Computed values

Compound & Space group & Functional & Result \\
\hline
uranium silicide U$_{3}$Si & I4/mcm, no. 140 & PET-MAD-S 1.6 (machine-learned potential) & unit cell volume 298.4 Å³; number of formula units Z 4 \\
hafnium oxide Hf$_{2}$O & P$\bar{3}$m1, no. 164 & DFT (r2SCAN) & unit cell volume (3 atoms) 45.63 Å³ \\